Calculated properties

Q: What does SCAN give for SnMg<sub>4</sub>SiO<sub>8</sub> (F-43m)?
A: The unit cell volume is 575.6 Å³, the number of atoms in the cell is 56 and the volume per atom is 10.28 Å³.

Q: What does mBEEF give for Sc<sub>4</sub>Sb<sub>2</sub>PSe (P4/mmm)?
A: The unit cell volume is 180.3 Å³ and the number of atoms in the cell is 8.

Q: What does r²SCAN+D4 give for Sr<sub>3</sub>P<sub>2</sub> (strontium phosphide) (C2/m)?
A: The volume of the conventional unit cell (Z = 6) is 971.3 Å³ and the volume per atom is 32.38 Å³.

Q: What does r2SCAN meta-GGA give for Ba<sub>6</sub>N<sub>3</sub>Br<sub>2</sub>F (P-3m1)?
A: The cell volume (Z = 1) is 325.2 Å³.

Task: estimate the r²SCAN+rVV10 result for C30H30CoN4O10 (P-1).
Answer: unit cell volume (75 atoms) 687.8 Å³

Task: estimate the r²SCAN+rVV10 result for Tl<sub>2</sub>TeI<sub>6</sub> (P2<sub>1</sub>/c).
Answer: cell volume V 721.3 Å³ and number of formula units Z 2

Q: What does SevenNet-l3i5 (machine-learned potential) give for SrAuSi3 (I4mm)?
A: The unit-cell volume (10 atoms) is 197.1 Å³ and the volume per atom is 19.71 Å³.

Task: estimate the N12 result for zirconium nickel sulfide (Zr<sub>2</sub>NiS<sub>4</sub>) (Cm).
Answer: cell volume V (Z = 2) 259.4 Å³

Q: What does r²SCANh give for iron scandium fluoride (FeScF<sub>6</sub>) (R-3)?
A: The unit-cell volume (hexagonal axes, Z = 3) is 336.3 Å³.

Task: estimate the DFT (PBEsol) result for MgZn3S2Se2 (Amm2).
Answer: volume of the unit cell (16 atoms) 345.3 Å³

Q: What does PET-OMAD-S (machine-learned potential) give for TiGe<sub>2</sub> (titanium digermanide) (I4/mmm)?
A: The volume of the conventional unit cell (6 atoms) is 94.14 Å³.

Q: What does r²SCAN+rVV10 give for Cs3InBr6 (P21/c)?
A: The conventional cell volume (Z = 2) is 814.0 Å³ and the volume per atom is 40.70 Å³.

Q: What does r²SCANh give for magnesium tin phosphide (MgSnP<sub>2</sub>) (Cmmm)?
A: The volume of the unit cell (16 atoms) is 419.2 Å³ and the volume per atom is 26.20 Å³.

Task: estimate the r²SCAN+rVV10 result for CaCdGe (P-62m).
Answer: unit cell volume 203.6 Å³ and number of formula units Z 3

Q: What does r2SCAN meta-GGA give for Ni<sub>9</sub>Si<sub>4</sub>B<sub>2</sub> (I-42m)?
A: The unit cell volume is 303.6 Å³ and the number of formula units Z is 2.

Task: estimate the PET-OMat-S+D3(BJ) (machine-learned potential) result for Sb<sub>2</sub>Se<sub>3</sub> (antimony selenide) (Pnma).
Answer: volume of the conventional unit cell (20 atoms) 528.1 Å³ and volume per atom 26.41 Å³

Q: What does PET-OMat-S (machine-learned potential) give for Ga<sub>4</sub>N<sub>2</sub>PAs (I-42m)?
A: The unit cell volume is 264.4 Å³ and the number of atoms in the cell is 16.

Task: estimate the HSE06 hybrid DFT result for TiRhCu intermetallic (C2/c).
Answer: unit cell volume 166.0 Å³ and number of formula units Z 4

Q: What does DFT (PBEsol) give for CaNiSn<sub>3</sub> intermetallic (I4mm)?
A: The unit-cell volume (10 atoms) is 232.8 Å³.

Task: estimate the PET-MAD-S 1.6 (machine-learned potential) result for BiTlSeTe (R3m).
Answer: conventional cell volume (hexagonal axes) 395.9 Å³, number of formula units Z 3 and volume per atom 32.99 Å³

Task: estimate the r²SCAN+rVV10 result for rhodium tin telluride (Rh<sub>2</sub>SnTe<sub>2</sub>) (P6<sub>3</sub>/mmc).
Answer: volume of the unit cell 220.0 Å³ and number of formula units Z 2

Q: What does r2SCAN meta-GGA give for LuSbO4 (P4/nbm)?
A: The cell volume V is 143.6 Å³ and the number of formula units Z is 2.

Task: estimate the HSE06+D3 result for Cs2Te (P-3m1).
Answer: unit-cell volume 144.5 Å³ and number of formula units Z 1

Task: estimate the SevenNet-0 (machine-learned potential) result for Ti<sub>2</sub>TaIr intermetallic (Ama2).
Answer: unit-cell volume 259.5 Å³ and number of formula units Z 4